Simulation summary

Calculations on tetragonal B2S2Te [I4_1md, no. 109] with DFT-PBE yield a unit cell volume (20 atoms) of 341.4 Å³.
Calculations on WC-type NbN with optB88-vdW yield a unit cell volume (Z = 1) of 22.22 Å³.
With PET-OMAD-S (machine-learned potential), we obtain for PbSi2N4 [Cc] a unit cell volume (28 atoms) of 332.0 Å³.
Calculations on Dy3Ga5O12 [Ia-3d] with DFT-r2SCAN yield a unit cell volume (Z = 8) of 1846 Å³ and a volume per atom of 11.54 Å³.
Calculations on CaPdMnGe2 [I-4m2] with SevenNet-0 (machine-learned potential) yield a unit cell volume (10 atoms) of 187.2 Å³.
Calculations on cubic Laves phase SrRh2 with DFT-PBEsol yield a unit cell volume (24 atoms) of 443.4 Å³.
With DFT-r2SCAN, we obtain for tetragonal BeAg2SnS4 [I-42m, no. 121] a unit cell volume of 338.2 Å³, a number of atoms in the cell of 16 and a volume per atom of 21.14 Å³.
With DFT (LDA), we obtain for Ga2PAs [P-4m2] a unit cell volume of 166.7 Å³, a number of formula units Z of 2 and a volume per atom of 20.84 Å³.